DFT results

Cs3ScO3 (C2/m, no. 12) by HSE06 -> calculated energy band gap 4.1 eV
Co2NiBeSi4 (R-3m, no. 166) by r2SCAN -> calculated energy band gap 0.0 eV
cubic zinc selenide, ε = -2.4% along [001], all other strain components zero by PBE -> calculated energy band gap 1.4 eV; vs observed: unstrained ZnSe (F-43m): band gap = 2.8 eV (bulk)
Ta3MoCN3 (Imm2, no. 44) by r2SCAN+rVV10 -> calculated energy band gap 0.0 eV